| crystal | symmetry | method | remark | result |
|---|---|---|---|---|
| Mg2BaO3 | Cmc21 | DFT-r2SCAN | - | cell volume (Z = 4) 361.9 Å³ |
| NiPdB2 | Pmn21 | vdW-DF3-opt1 | - | cell volume (Z = 2) 73.43 Å³ |
| HfPbBa2O6 | P4/mmm | optB88-vdW+U | - | cell volume 154.8 Å³; number of atoms in the cell 10 |
| Zn2InSbO6 | R3 | DFT-HSE06 | - | cell volume (hexagonal axes, 30 atoms) 339.6 Å³ |
| SnLiF5 | C2/c | DFT-r2SCAN | - | cell volume 388.6 Å³; number of atoms in the cell 28 |
| Heusler Pd2HfAl | Fm-3m | DFT-r2SCAN | - | cell volume (16 atoms) 260.5 Å³; volume per atom 16.28 Å³ |
| hcp elemental ruthenium | P63/mmc | GFN1-xTB (tight binding) | - | cell volume (2 atoms) 28.13 Å³; volume per atom 14.07 Å³ |
| ZnPd2Ag | Fm-3m | DFT (LDA) | - | cell volume 228.1 Å³; number of atoms in the cell 16 |
| AgCuInGaSe2Te2 | C2 | DFT-HSE06 | - | cell volume 446.8 Å³; number of formula units Z 2; volume per atom 27.93 Å³ |
| Ta7CrFe8Sb8 | F-43m | DFT-r2SCAN | - | cell volume (96 atoms) 1653 Å³; volume per atom 17.22 Å³ |
| Ga4InMgS8 | F-43m | MACE-MPA-0 (machine-learned potential) | - | cell volume (56 atoms) 1154 Å³ |
| Ti2CoSe4 | C2/m | BEEF-vdW | doubtful | cell volume (14 atoms) 266.8 Å³ |